r²SCAN predicts that NbAu2 [I4/mmm] has a volumetric mass density of 15.43 g/cm3, a ΔE vs. competing phases of 22 meV atom⁻¹, a cohesive energy of the solid of 4.57 eV/atom and a density of states at the Fermi level of 0.61 per eV per atom.